Computed values

r²SCAN gives Ca3Be2(HPO4)2(PO4)2·4H2O (P-1, triclinic) a distance to the next valence band of 0.01 eV.
r2SCAN+rVV10 predicts that TlRbI2 (R-3m, rhombohedral) has a distance to the next valence band of 0.52 eV.
r²SCAN gives MgHf2O5 (Cmcm) a distance to the next valence band of 0.18 eV.
r2SCAN+rVV10 gives Ba4Te3F2 (C2/m, monoclinic) a distance to the next valence band of 0.07 eV.
r²SCAN predicts that NbCdLiO4 (Cmcm, orthorhombic) has a distance to the next valence band of 0.02 eV.
r²SCAN gives ilmenite-type BiNaO3 a distance to the next valence band of 0.00 eV.
r2SCAN+rVV10 gives TiSnTe6 (C2/m) a distance to the next valence band of 0.07 eV.
r²SCAN predicts that SnBi2F8 (C2/m, monoclinic) has a distance to the next valence band of 0.43 eV.
r²SCAN gives Ag8CeSe6 (R-3, rhombohedral) a distance to the next valence band of 0.00 eV.
r²SCAN gives TaSrCsO4 (P2_1/m, monoclinic) a distance to the next valence band of 0.04 eV.
r2SCAN+rVV10 gives Rb5SbO4Cl2 (Amm2, orthorhombic) a distance to the next valence band of 0.02 eV.
r²SCAN predicts that Y2MoO10Se2 (P-1, triclinic) has a distance to the next valence band of 0.01 eV.
r²SCAN predicts that trirutile MgSb2O6 has a distance to the next valence band of 0.35 eV.
r2SCAN+rVV10 predicts that MoWTeSe3 (P3m1, trigonal) has a distance to the next valence band of 0.62 eV.
r²SCAN predicts that CsPrC2O6 (P-1, triclinic) has a distance to the next valence band of 0.03 eV.
r2SCAN+rVV10 predicts that MgNaK2Br5 (Cmc2_1, orthorhombic) has a distance to the next valence band of 0.00 eV.
r2SCAN+rVV10 predicts that Hg2Rb2Te2Se (C2/m, monoclinic) has a distance to the next valence band of 0.05 eV.
r2SCAN+rVV10 predicts that Tl2InGaSe4 (I-4) has a distance to the next valence band of 0.50 eV.
r²SCAN gives ye'elimite (Ca4Al6O16S) (I-43m, cubic) a distance to the next valence band of 0.00 eV.
r²SCAN gives YBiP2O8 (I-4m2, tetragonal) a distance to the next valence band of 0.66 eV.
r2SCAN+rVV10 predicts that C11H16N4O5 (P2_1, monoclinic) has a distance to the next valence band of 0.00 eV.
r2SCAN+rVV10 predicts that Sn2Zn2As3P (C2, monoclinic) has a distance to the next valence band of 0.00 eV.
r2SCAN+rVV10 gives Ca2Ba2P2S (I4/mmm, tetragonal) a distance to the next valence band of 0.00 eV.
r²SCAN predicts that TlSc2IO8 (Cmmm) has a distance to the next valence band of 0.19 eV.
r2SCAN+rVV10 predicts that C8H6N6O5 (P-1, triclinic) has a distance to the next valence band of 0.01 eV.
r2SCAN+rVV10 gives Tl2TeS8 (P-1, triclinic) a distance to the next valence band of 0.51 eV.
r²SCAN predicts that ZnAu2O4 (I41/a) has a distance to the next valence band of 0.00 eV.
r2SCAN+rVV10 predicts that C20H14F4N4O2 (P-1, triclinic) has a distance to the next valence band of 0.01 eV.
r²SCAN predicts that RaOHCl (Pnma, orthorhombic) has a distance to the next valence band of 0.00 eV.
r2SCAN+rVV10 gives UPtBa2S6 (I4/m, tetragonal) a distance to the next valence band of 0.08 eV.
r2SCAN+rVV10 gives Ag6BrCl5 (P3m1, trigonal) a distance to the next valence band of 0.00 eV.
r²SCAN predicts that CuBS2 (I-42d, tetragonal) has a distance to the next valence band of 0.23 eV.